First-principles data

DFT-r2SCAN gives Ca3Zn6Sn5 (space group Pmmn, #59) a states at the Fermi level of 0.29 per eV per atom.
DFT-r2SCAN gives Nb3VGa2C2 (space group P3m1, #156) a states at the Fermi level of 0.46 per eV per atom.
DFT-r2SCAN gives BaMgAg4Zn2 (space group R-3m, #166) a states at the Fermi level of 0.44 per eV per atom.
DFT-r2SCAN gives Y2Rh3CuSi4 (space group P-4m2) a states at the Fermi level of 0.51 per eV per atom.
DFT-r2SCAN gives TiRh3Ge2 (space group P6_3/mmc, #194) a states at the Fermi level of 0.38 per eV per atom.
DFT-r2SCAN predicts that Y2RhCu (space group Amm2, #38) has a states at the Fermi level of 0.71 per eV per atom.
DFT-r2SCAN gives YCu12 (space group I4/mmm) a states at the Fermi level of 0.36 per eV per atom.
DFT-r2SCAN predicts that Y2Rh2Sn (space group C2/c) has a states at the Fermi level of 0.70 per eV per atom.
DFT-r2SCAN gives Ca2RhAl3 (space group P6_3/mmc, #194) a states at the Fermi level of 0.49 per eV per atom.
DFT-r2SCAN gives Ru2InP (space group Pmmn) a states at the Fermi level of 0.47 per eV per atom.
DFT-r2SCAN gives AgGa6Al5 (space group C2/m, #12) a states at the Fermi level of 0.32 per eV per atom.
DFT-r2SCAN gives IrAgZn4 (space group C2/m, #12) a states at the Fermi level of 0.29 per eV per atom.